Simulation summary

Crystal & Symmetry & Functional & Result \\
\hline
Cu₂HgSSe₃Si & Cm & PET-OMat-S (machine-learned potential) & unit cell volume (Z = 2) 356.3 Å³ \\
211 MAX phase AlCTi₂ & - & DFT (r2SCAN) & volume of the conventional unit cell 110.9 Å³; number of formula units Z 2 \\
Mg₂Zn₃Cd₃O₈ (magnesium zinc cadmium oxide) & Pm & MACE-MPA-0+D3(BJ) (machine-learned potential) & conventional cell volume 217.8 Å³; number of formula units Z 1; volume per atom 13.62 Å³ \\
intermetallic Li₃Bi & P6₃/mmc & PET-OMat-S (machine-learned potential) & unit-cell volume (8 atoms) 169.8 Å³ \\
Ba₃La₃InO₉ (barium lanthanum indium oxide) & R3 & DFT (r2SCAN) & unit-cell volume (hexagonal axes, 48 atoms) 901.3 Å³ \\
intermetallic VRh₃ & Pm-3m & PW91 & unit-cell volume 55.06 Å³; number of atoms in the cell 4 \\
Mg₂LaHgP₃ (magnesium lanthanum mercury phosphide) & P6₃/mmc & r²SCAN+SOC & conventional cell volume (Z = 2) 336.2 Å³ \\
Al₂C₃N₆ & C2/m & DFT-PBE & cell volume V (22 atoms) 241.1 Å³ \\
intermetallic Ba₃Au₄Ga₄ & Immm & DFT (r2SCAN) & conventional cell volume 568.0 Å³; number of atoms in the cell 22 \\
Zr4Ag4Si5Ge3 & I-42m & DFT (r2SCAN) & volume of the conventional unit cell (32 atoms) 557.5 Å³; volume per atom 17.42 Å³ \\
GeHf₃N₈Sn₄ & Pm & DFT (LDA) & unit cell volume (16 atoms) 247.6 Å³ \\
GeO₂SiSr₆ & Imm2 & DFT-PBE & cell volume V 524.2 Å³; number of formula units Z 2; volume per atom 26.21 Å³ \\
K₂NaMnCl₆ (potassium sodium manganese chloride) & P2₁/c & r²SCAN+U & unit-cell volume 513.2 Å³; number of atoms in the cell 20 \\
B1 GdN & - & DFT (r2SCAN) & unit cell volume 123.0 Å³; number of formula units Z 4 \\
intermetallic Au₅Al & C2/m & DFT (r2SCAN) & cell volume V (Z = 2) 205.3 Å³ \\
NbRuP & F-43m & hybrid DFT (HSE06) & volume of the unit cell (Z = 4) 193.6 Å³; volume per atom 16.13 Å³ \\
intermetallic Zr₂Rh₂In₃ & C2/m & DFT (r2SCAN) & volume of the unit cell (Z = 2) 278.5 Å³ \\
Al₃AsP₂ & Imm2 & GFN1-xTB (tight binding) & unit cell volume 257.0 Å³; number of formula units Z 2 \\
Ca2Pt2Al & Fdd2 & DFT (r2SCAN) & unit cell volume 864.0 Å³; number of formula units Z 8 \\
L12 Fe3Ga & Pm-3m & SevenNet-l3i5 (machine-learned potential) & cell volume V 48.76 Å³; number of atoms in the cell 4 \\
RuCu5Pd3 & Imm2 & DFT-PBEsol & cell volume V 230.5 Å³; number of formula units Z 2 \\
NaCl-type SeSn & - & CHGNet 0.3.0 (machine-learned potential) & unit-cell volume 222.7 Å³; number of atoms in the cell 8 \\
Ge₂Si₃ & Cm & Tersoff (force field) & volume of the conventional unit cell 420.4 Å³; number of formula units Z 4 \\
zinc-blende AlP & F-43m & PBE+D3(BJ) & unit cell volume (8 atoms) 161.9 Å³ \\